Ru3Sn7 (Im-3m)
functional: r²SCAN
nearest neighbours (Ru–Sn): 2.75 Å

GaVMn2 (Fm-3m)
functional: r²SCAN
remark: without LO-TO splitting
top optical phonon: 245 cm-1

La2SeS2 (Cmc21)
functional: r2SCAN+rVV10
calculated least direct gap: 1.29 eV

Ga2Sr5Ge (I4/mcm)
functional: r²SCAN
quadrupole coupling size (Ge): 5.65 MHz
highest NQR line (Ge): 0.942 MHz

BaGeTeO6 (P-6c2)
functional: r²SCAN
highest polar longitudinal frequency: 734 cm-1

Pnma YF3(010) on P21/m ZrSe3(001)
functional: r2SCAN+rVV10
work of separation: 0.23 J/m²
shortest distance across: 3.04 Å
interface dipole: -0.01 eV

UCaSr2O6 (P21/c), hole transport
functional: HSE06 with spin–orbit coupling
Seebeck coefficient at 300 K (doping 1e+18 per cm³): 695 μV/K
Seebeck coefficient at 300 K (doping 1e+19 per cm³): 497 μV/K
Seebeck coefficient at 300 K (doping 1e+20 per cm³): 302 μV/K
Seebeck coefficient at 300 K (doping 1e+21 per cm³): 125 μV/K

amorphous Si70Ca24Al6 oxynitride with 68% N
functional: r2SCAN+rVV10
remark: a learned potential made the glass
harmonic heat capacity (100 K): 0.220 J/(g K)
harmonic heat capacity (150 K): 0.370 J/(g K)
harmonic heat capacity (200 K): 0.500 J/(g K)
harmonic heat capacity (250 K): 0.610 J/(g K)
harmonic heat capacity (300 K): 0.700 J/(g K)
harmonic heat capacity (400 K): 0.834 J/(g K)

non-crystalline (PbO)0.228(Bi2O3)0.058(Al2O3)0.13(SiO2)0.585
functional: r2SCAN+rVV10
remark: a learned potential made the glass
density: 4.47 g/cm³

In5PdCa(112) surface (P4/mmm)
functional: r²SCAN
surface energy: 0.66 J/m2

NbTi3C4 (Cmmm)
functional: r²SCAN
resistivity times mean free path along worst axis: 12.8 ×10⁻¹⁶ Ω m²

non-crystalline Se52Ge30S18
functional: r2SCAN+rVV10
remark: a learned potential made the glass
density: 3.748 g/cm³
Young's modulus: 14.433 GPa
mean coordination: 2.593
mean bond length: 2.338 Å
formation energy: -0.197 eV/atom

diamond (C), spin-restricted
functional: r²SCAN
energy of formation: 0.11 eV/atom
experimental value: C (diamond, Fd-3m): formation enthalpy = 1.9 kJ/mol, or 0.0197 eV/atom

ordered Hf0.25Ti0.75O2 (P-1)
functional: r²SCAN
shear modulus: 70.3 GPa
Young's modulus: 182 GPa
Poisson ratio: 0.29
density: 6.09 g/cm³
hydrostatic bulk modulus: 112 GPa
universal anisotropy index: 4.0

CdKRbH4 (Cmcm)
functional: r²SCAN
hole mass (along c): 0.56 m_e
hole mass (along a): 1.3 m_e
hole mass (along b): 3.2 m_e

MgCd5S2Te4 (P1), Ga substituting for Cd (site 4 of 5), 1 in 10
functional: r²SCAN
lattice constant a: 4.433 Å
lattice constant b: 7.698 Å
lattice constant c: 11.86 Å
mean distance from the doped site to its 4 nearest neighbours: 2.712 Å
change in volume per atom: -0.342 %

MnCoGe (Pnma)
functional: r²SCAN
mean Bader charge (Mn): 0.75 e
mean Bader charge (Co): -0.36 e
mean Bader charge (Ge): -0.39 e

TiYN2 (R-3m)
functional: PBEsol+DMFT
largest lasting moment of a d shell in the paramagnet: 0.089 μB
largest instantaneous moment of a d shell: 1.370 μB
mass enhancement of the quasiparticles: 1.137

Tl2GeF6 (P-3m1)
functional: HSE
calculated band gap: 6.02 eV

Ga3AlP4 (P-43m), Mg on Ga's site, in the growth that favours it most
functional: r2SCAN with HSE06 band edges
formation energy with Fermi level in mid gap: 0.50 eV

ordered CdGe0.5Si0.5As2 (I-4), hole transport
functional: r2SCAN with spin–orbit coupling
remark: The undoped crystal's own electrons and holes change the coefficient by 10 μV/K or more up to 10¹⁸ per cm³ at 900 K, and the second set's often at heavier doping and lower temperature too. Those values hang on the gap, and on giving electrons and holes the same relaxation time. r2SCAN usually makes a gap too narrow. HSE06 gives these bands a gap of 1.01 eV
highest power factor over relaxation time (300 K): 8.6 ×10¹⁰ W/(m K² s)
highest power factor over relaxation time (600 K): 30 ×10¹⁰ W/(m K² s)
highest power factor over relaxation time (900 K): 52 ×10¹⁰ W/(m K² s)

Pd4Ca2GeAs3 (P-4m2)
functional: r²SCAN
reflectance (450 nm): 30 %
reflectance (550 nm): 58 %
reflectance (633 nm): 65 %
reflectance (650 nm): 66 %

ScLaSr3As4 (P21/m)
functional: r²SCAN
calculated band gap: 0.67 eV

Ru2Si (Fm-3m), P = 8 GPa
functional: CHGNet 0.3.0 (machine-learned potential)
lowest optical phonon at the zone centre (negative if imaginary): 167.0 cm⁻¹

Cu3Rh4Sb (I4/mmm)
functional: r²SCAN
states at the Fermi level: 1.06 per eV per atom

RbNaSe (P4/nmm), (100) surface, 12.0 Å film
functional: HSEsol
calculated smallest direct gap: 2.522 eV

TiS5 (Cmcm), holes
functional: r2SCAN with spin–orbit coupling
remark: The undoped crystal's own electrons and holes change the coefficient by 10 μV/K or more up to 10¹⁹ per cm³ at 300 K, up to 10¹⁹ at 600 K and up to 10²⁰ at 900 K, and the second set's often at heavier doping and lower temperature too. Those values, of which some even have their sign reversed, hang on the gap, and on giving electrons and holes the same relaxation time. r2SCAN usually makes a gap too narrow. HSE06 gives these bands a gap of 0.06 eV
Seebeck coefficient at 600 K (doping 1e+18 per cm³): -9 μV/K
Seebeck coefficient at 600 K (doping 1e+19 per cm³): 29 μV/K
Seebeck coefficient at 600 K (doping 1e+20 per cm³): 75 μV/K

TbSF (P4/nmm)
functional: r²SCAN
elastic constant (C11): 197 GPa
elastic constant (C12): 78.6 GPa
elastic constant (C13): 81.3 GPa
elastic constant (C33): 180 GPa
elastic constant (C44): 62.1 GPa
elastic constant (C66): 82.3 GPa

TiBr2 (P-3m1)
functional: r2SCAN+D4
remark: in its own antiferromagnetic order
net moment: 0.00 μB/atom

MoW14Zr (Cmmm)
functional: r²SCAN
mean Bader basin volume (Zr): 12.2 Å³
mean Bader basin volume (W): 16.5 Å³
mean Bader basin volume (Mo): 15.5 Å³

MnSb2O6 (P321)
functional: Boltzmann equation in the hybrid HSE06
remark: without scattering by spins
ratio of the lattice thermal conductivity in HSE06 at 300 K in the best direction to that in the worst: 1.23
lattice thermal conductivity in HSE06 at 300 K in the worst direction: 7.44 W/(m K)
mean lattice thermal conductivity at 300 K by the Boltzmann equation in HSE06: 8.59 W/(m K)

LaPdZn4 (Pmma)
functional: r²SCAN
elastic constant (C11): 96.3 GPa
elastic constant (C12): 78.9 GPa
elastic constant (C13): 64.9 GPa
elastic constant (C22): 92.7 GPa
elastic constant (C23): 61.3 GPa
elastic constant (C33): 98.8 GPa